When Hf3S5Se (Cm, #8) (shear strain of +2.25% between the [010] and [100] directions) is calculated with HLE17, the hole mass (harmonic mean over directions) is 0.410 m_e.
We ran DFT-r2SCAN on CsHgN3O6 (R3, #146) (-1.5% equibiaxial strain in (0001)) (remark: doubtful) and found that its hole mass (harmonic mean over directions) is 1.335 m_e.
We ran r2SCAN+D3(BJ) on C10H6Te2 (P-1, #2) (-3.6% biaxial strain in (001), no Poisson relaxation) and found that its hole mass (harmonic mean over directions) is 1.409 m_e, its energy relative to the unstrained cell is 3.471 meV/atom and its mean in-plane stress, positive in tension is -1.411 GPa.
When C2H4P4 (Cc) is calculated with r2SCAN+D3(BJ), the hole mass (harmonic mean over directions) is 1.192 m_e.
We ran DFT-PBEsol on CdTiSO6 (P-31c, #163) and found that its hole mass (harmonic mean over directions) is 1.475 m_e, its shear modulus (Hill average) is 56.80 GPa, its Young's modulus (Hill average) is 150.6 GPa, its elastic constant C11 is 309.3 GPa and its elastic constant C12 is 173.0 GPa.
When α-quartz GeO2 (P3121) is calculated with DFT-HSE06 (remark: doubtful), the hole mass (harmonic mean over directions) is 3.783 m_e.
We ran DFT-r2SCAN on ordered Ga0.5Al0.5As0.25Sb0.75 (Fmm2, #42) (ordered variant in Amm2) and found that its hole mass (harmonic mean over directions) is 0.159 m_e and its energy relative to the Pmm2 order is -3.105 meV/atom.
When LiGaSe2 (I-42d) (on the lattice of LiAlSe2) is calculated with DFT-PBEsol, the hole mass (harmonic mean over directions) is 0.427 m_e.
We ran PBEsol+D3 on LiSb3O4I2 (Amm2, #38) and found that its hole mass (harmonic mean over directions) is 0.949 m_e.
We ran DFT-r2SCAN on LiAlSiGeO6 (P2, #3) (+1% biaxial strain in (010), no Poisson relaxation) and found that its hole mass (harmonic mean over directions) is 2.499 m_e, its energy relative to the unstrained cell is 1.987 meV/atom and its mean in-plane stress, positive in tension is 2.719 GPa.
We ran r2SCAN+D3(BJ) on ordered Li2Te0.5Se0.5S2 (C2/m, #12) and found that its hole mass (harmonic mean over directions) is 0.944 m_e.
When RaPbWO6 (P312, #149) is calculated with DFT-PBEsol (remark: doubtful), the hole mass (harmonic mean over directions) is 1.981 m_e.